Ag3Ga2Al2 (space group C2/m) was studied in DFT-r2SCAN, where its number of electrons in occupied 4d states per Ag atom equals 9.7, its occupied Ag 4d band centre relative to EF equals -5.76 eV, its number of electrons in occupied 4s states per Ga atom equals 1.2, its occupied Ga 4s band centre relative to EF equals -6.71 eV, its number of electrons in occupied 4p states per Ga atom equals 2.3 and its occupied Ga 4p band centre relative to EF equals -3.72 eV.
Within DFT-r2SCAN, LuB4 (space group No. 127) is found to have a number of electrons in occupied 5d states per Lu atom of 1.9, an occupied Lu 5d band centre relative to EF of -4.49 eV, a number of electrons in occupied 4f states per Lu atom of 14, an occupied Lu 4f band centre relative to EF of -5.37 eV, a number of electrons in occupied 2p states per B atom of 2.5 and an occupied B 2p band centre relative to EF of -5.67 eV.
Sc4CuAl12 (space group No. 229) was studied in DFT-r2SCAN, where its number of electrons in occupied 3d states per Sc atom equals 2.1, its occupied Sc 3d band centre relative to EF equals -2.16 eV, its number of electrons in occupied 3d states per Cu atom equals 9.7, its occupied Cu 3d band centre relative to EF equals -4.84 eV, its number of electrons in occupied 3p states per Al atom equals 2.3 and its occupied Al 3p band centre relative to EF equals -3.82 eV.
Sr2OBrCl (space group No. 12) was studied in r2SCAN+rVV10, where its number of electrons in occupied 2p states per O atom equals 5.4, its occupied O 2p band centre relative to the VBM equals -0.34 eV, its number of electrons in occupied 4p states per Br atom equals 5.7, its occupied Br 4p band centre relative to the VBM equals -2.33 eV, its number of electrons in occupied 3p states per Cl atom equals 5.8 and its occupied Cl 3p band centre relative to the VBM equals -2.68 eV.